Simulation summary

AlGaN2 [P4/mmm] by r²SCAN → cell volume V 35.72 Å³, number of atoms in the cell 4
rhombohedral GaFe3Li4O8 [#166] by r2SCAN+U → unit cell volume (hexagonal axes, Z = 3) 435.4 Å³
tetragonal RhTa [#123] by HSE → volume of the unit cell (2 atoms) 31.00 Å³
trigonal Nb2ZrN3 [#164] by GGA-PBEsol → unit cell volume 64.99 Å³, number of atoms in the cell 6, volume per atom 10.83 Å³